{"formula": "rhombohedral rubidium zirconium phosphate", "sg": "R-3c, #167", "case": "N_{O} center, 36f site at (0.05, 0.21, 0.2), most favorable growth conditions for the defect", "xc": "r²SCAN with HSE06 band edges", "formation energy with Fermi level at valence band top (charge 0) [eV]": 2.43, "formation energy with Fermi level at valence band top (charge -1) [eV]": 5.04}
{"formula": "rhombohedral GaAlO3", "sg": "R32, #155", "case": "V_{Al} center, at the chemical potential limit most favorable to the defect", "xc": "r²SCAN with HSE06 band edges", "formation energy with Fermi level at valence band top (charge +2) [eV]": 3.79, "formation energy with Fermi level at valence band top (charge +1) [eV]": 4.94, "formation energy with Fermi level at valence band top (charge -2) [eV]": 9.39, "formation energy with Fermi level at valence band top (charge -3) [eV]": 12.09}
{"formula": "trigonal Bi2In4S9", "sg": "P-3c1, #165", "case": "In_{i} center, at the chemical potential limit most favorable to the defect", "xc": "r²SCAN with HSE06 band edges", "remark": "further charges may be stable", "formation energy with Fermi level at valence band top (charge +3) [eV]": -2.48, "formation energy with Fermi level at valence band top (charge +1) [eV]": 0.37}
{"formula": "trigonal AgGaP2Se6", "sg": "P-31c, #163", "case": "V_{Ag} center, at the chemical potential limit most favorable to the defect", "xc": "r²SCAN+rVV10 with HSE06 band edges", "remark": "further charges may be stable", "formation energy with Fermi level at valence band top (charge 0) [eV]": 0.29, "formation energy with Fermi level at valence band top (charge -1) [eV]": 0.79}